Computed values

Bi2Ga4O9 (Pbam), holes by r2SCAN with spin–orbit coupling => Seebeck coefficient α for a doping density of 1e+18/cm³ at 300 K 783 uV/K, Seebeck coefficient α for a doping density of 1e+19/cm³ at 300 K 585 uV/K, Seebeck coefficient α for a doping density of 1e+20/cm³ at 300 K 387 uV/K, Seebeck coefficient α for a doping density of 1e+21/cm³ at 300 K 194 uV/K
monoclinic InNbO6Sr2 (P21/c), electron transport by HSE06 with spin–orbit coupling => Seebeck coefficient α for a doping density of 1e+18/cm³ at 300 K -541 uV/K, Seebeck coefficient α for a doping density of 1e+19/cm³ at 300 K -348 uV/K, Seebeck coefficient α for a doping density of 1e+20/cm³ at 300 K -188 uV/K, Seebeck coefficient α for a doping density of 1e+21/cm³ at 300 K -101 uV/K
trigonal BCaO5P (P3121), holes by HSE06 with spin–orbit coupling => Seebeck coefficient α for a doping density of 1e+18/cm³ at 300 K 656 uV/K, Seebeck coefficient α for a doping density of 1e+19/cm³ at 300 K 458 uV/K, Seebeck coefficient α for a doping density of 1e+20/cm³ at 300 K 267 uV/K, Seebeck coefficient α for a doping density of 1e+21/cm³ at 300 K 91 uV/K
cubic InO6Sr2Ta (Fm-3m), holes by r2SCAN with spin–orbit coupling => Seebeck coefficient α for a doping density of 1e+18/cm³ at 300 K 732 uV/K, Seebeck coefficient α for a doping density of 1e+19/cm³ at 300 K 534 uV/K, Seebeck coefficient α for a doping density of 1e+20/cm³ at 300 K 338 uV/K, Seebeck coefficient α for a doping density of 1e+21/cm³ at 300 K 162 uV/K